| formula | space group | functional | ΔE_f [eV atom⁻¹] |
|---|---|---|---|
| Zn₂Sn₂As₃P | P1 | r²SCAN+rVV10 | -0.25 |
| TaZn2Al5 | C2/m | PET-OMat-S (machine-learned potential) | -0.08 |